Computed values

1. Sr2PtAs2 [Immm], (130) surface: r²SCAN surface energy 0.69 J m⁻²
2. YNi₂Ga₂B [P4/mmm, no. 123]: r²SCAN rigidity modulus 78.2 GPa, Young's modulus of elasticity 197 GPa, negative ratio of transverse to axial strain 0.26, density 7.00 g cm⁻³, modulus of hydrostatic compression 137 GPa, universal anisotropy factor A_U 0.35
3. Hf₂VPt₉ [P4/mmm, no. 123]: r²SCAN DOS(E_F) (with SOC) 0.37 per eV per atom, SOC-corrected cohesive energy 6.16 eV per atom
4. FeRhF [P2/m]: r²SCAN Fe 3d PDOS at E_F (states/eV/Fe atom) 0.58, Rh 4d PDOS at E_F (states/eV/Rh atom) 0.70, F 2p PDOS at E_F (states/eV/F atom) 0.046
5. Nb3Se5 [P1]: r²SCAN ratio of bulk to shear moduli (K/G) 1.46, speed of sound (longitudinal) 4.67 km/s, transverse sound velocity 2.79 km/s, average sound speed v_avg 3.09 km/s, Θ_D 334 K, minimum phonon thermal conductivity 0.75 W/m·K
6. sinoite (Si₂N₂O), C_{N} center: PBE0 (+1/0) donor level above the valence band 0.49 eV, (0/-1) acceptor level above the valence band 3.08 eV
7. Ti₂TaVC₄ [P2/m, no. 10]: r²SCAN rigidity modulus 217 GPa, Young's modulus of elasticity 518 GPa, negative ratio of transverse to axial strain 0.20, density 7.72 g cm⁻³, modulus of hydrostatic compression 285 GPa, universal anisotropy factor A_U 0.03
8. TlInSiS₄ [Pnma, no. 62]: r²SCAN+rVV10 shifted to the HSE06 gap direct-transition absorption onset at α = 1 × 10⁴ cm⁻¹ 3.63 eV, calculated offset of the absorption onset above the band gap 0.14 eV, direct-transition absorption onset at α = 10 × 10⁴ cm⁻¹ 3.94 eV, direct absorption coefficient at 589 nm 0.00 per μm, ideal solar cell efficiency for a 0.5 μm thick absorber with direct absorption only 0.8 %